First-principles data

ZnInAlSe4 (I-4) by HSE → calculated E_gap 2.35 eV
Ag2Sn2SiGeSe8 (C2), -3% biaxial strain in the (010) plane by HSE → calculated E_gap 0.00 eV
Hf₄SiC₂S (No. 187) by AM05 → calculated E_gap 0.00 eV
silver metaborate (No. 122) by HSE → calculated E_gap 2.88 eV
PdAuSe4 (P2/m) by r²SCAN → calculated E_gap 0.00 eV
BiMg₇ (No. 187) by r²SCAN → calculated E_gap 0.00 eV
Cu₂MgCaP₂ (112̄0) (No. 164), slab thickness = 3.9 Å by LDA → calculated E_gap 0.29 eV
Ca2N2Br (C2/c) by r²SCAN → calculated E_gap 0.00 eV
monoclinic Y2O3 (C2/m), +3.38% shear strain between [100] and [010] by HSE → calculated E_gap 5.57 eV [expt.: unstrained Y2O3 (Ia-3): band gap = 5.6 eV (approximate)]
CH₅N₃ (No. 19) by r2SCAN+rVV10 → calculated E_gap 4.87 eV
Ba₃NF₃ (No. 11) by HSE → calculated E_gap 2.27 eV
In₃Sc₆CdMg₂ (No. 12) by r²SCAN → calculated E_gap 0.00 eV
ordered Ge₀.₂Si₀.₈ (No. 62) by HSE06+D3 → calculated E_gap 0.99 eV [expt.: Ge0.2Si0.8 (alloy, amorphous): optical gap = 1.62 eV (film, hydrogenated (a-Si1-xGex:H), glow discharge)]
Fe₃Se₈ (No. 148) by HSE → calculated E_gap 0.00 eV
ZnCdMg₄S₆ (No. 10), under an applied pressure of 2 GPa by optB86b-vdW → calculated E_gap 1.45 eV
scandium orthotantalate (010) (No. 31), slab thickness = 12.6 Å by HSE → calculated E_gap 5.46 eV
PtFeAcO₆ (No. 149) by HSE → calculated E_gap 1.68 eV
RbMnScSe3 (Cmcm) by HSE → calculated E_gap 2.56 eV
SnInRbCl₆ (No. 149) by HSE → calculated E_gap 3.71 eV
CoNb (No. 62) by HISS → calculated E_gap 0.00 eV
Yb2GeS4 (P21/m) by r²SCAN → calculated E_gap 0.10 eV
Zn₂CaF₆ (No. 162) by HSE → calculated E_gap 7.25 eV
lithium osmate (No. 167) by HSE → calculated E_gap 1.66 eV
InAuAg₂ (No. 123) by HSE → calculated E_gap 0.00 eV
Zn₃Mg₃S₂Te₄ (No. 1) by r²SCAN → calculated E_gap 1.77 eV
Sr2ZnAs2 (Ibam) by HSE → calculated E_gap 1.13 eV
Ba2SeH2 (I4/mmm), +0.8% uniaxial strain along [100] by SCAN → calculated E_gap 2.39 eV
Fe6AlCd (Pm-3), 1 + 1 superlattice by optPBE-vdW → calculated E_gap 0.00 eV
Hf3MnP4 (P3m1) by HSE → calculated E_gap 0.00 eV
Be₆Cd₂₃GeSe₃₀ (No. 1) by HSEsol → calculated E_gap 1.20 eV
Re₄W₂Ti (No. 107) by OFR2 → calculated E_gap 0.00 eV
InKGe₂O₆ (No. 15) by r²SCAN → calculated E_gap 3.26 eV